Calculated properties

Compound  Symmetry  System  Theory  Energy relative to the unstrained cell [meV/atom]  Mean in-plane stress, positive in tension [GPa]
alane (AlH₃)  R3̄c, No. 167  +1% biaxial strain parallel to (101̄0)  DFT (r2SCAN)  0.559  1.232
Zn₂CaSb₂  P3̄m1, No. 164  -1.5% biaxial strain parallel to (0001)  r2SCAN+D4  4.465  -1.952